First-principles data

With r2SCAN meta-GGA, we obtain for Fe₂Se₃ (P3̄m1) a unit-cell volume (Z = 8) of 841.2 Å³.

Calculations on HfSnSi2O8 (I-4m2) with MACE-MPA-0 (machine-learned potential) yield a cell volume of 263.7 Å³ and a number of formula units Z of 2.

Calculations on Sc2GaN3 (P-3m1) with DFT (PBEsol) yield a cell volume V (Z = 1) of 63.57 Å³ and a volume per atom of 10.60 Å³.

With DFT (PBEsol), we obtain for YNiGa₃ (Cmmm) a volume of the unit cell of 351.2 Å³, a number of atoms in the cell of 20 and a volume per atom of 17.56 Å³.

With r2SCAN+D3(BJ), we obtain for MgGeP2 (R-3m) a unit cell volume (hexagonal axes) of 208.1 Å³, a number of atoms in the cell of 12 and a volume per atom of 17.34 Å³.

Calculations on ordered Si₀.₅Ge₀.₅ (P3m1) with PET-OMat-S (machine-learned potential) yield a unit cell volume (8 atoms) of 175.6 Å³.

Calculations on Ba2Cu2HfSeS4 (C2/m) with MACE-MPA-0 (machine-learned potential) yield a conventional cell volume (20 atoms) of 475.3 Å³ and a volume per atom of 23.76 Å³.

Calculations on LaAsOS₂ (P2₁/c) with rev-vdW-DF2 yield a unit cell volume (Z = 4) of 434.8 Å³.